We ran SevenNet-l3i5 (machine-learned potential) on Cs2CuScCl6 (space group P-3m1) and found that its cell volume (Z = 1) is 296.4 Å³.
When K$_6$NBr$_3$ (space group Fm-3m, cubic) is calculated with PET-MAD-S 1.6 (machine-learned potential), the cell volume is 1538 Å³ and the number of atoms in the cell is 40.
We ran optB86b-vdW on potassium thallium chloride (KTlCl$_4$) (space group I4$_1$/a, tetragonal) and found that its cell volume is 722.2 Å³ and its number of atoms in the cell is 24.
We ran r²SCAN+SOC on D019 La$_3$Al and found that its cell volume (8 atoms) is 247.6 Å³ and its volume per atom is 30.95 Å³.
When intermetallic ZrCo$_2$Zn (space group Fm-3m, cubic) is calculated with r2SCAN, the cell volume (Z = 4) is 222.7 Å³.
When GaNbO4 (space group I41md) is calculated with HSE06, the cell volume (Z = 4) is 259.3 Å³ and the volume per atom is 10.81 Å³.
When strontium hafnium selenide (Sr$_2$HfSe$_4$) (space group I4/mmm, tetragonal) is calculated with MACE-MPA-0 (machine-learned potential), the cell volume is 415.3 Å³ and the number of atoms in the cell is 14.
We ran r2SCAN on Ni2TiSi (space group Fm-3m) and found that its cell volume (Z = 4) is 189.3 Å³ and its volume per atom is 11.83 Å³.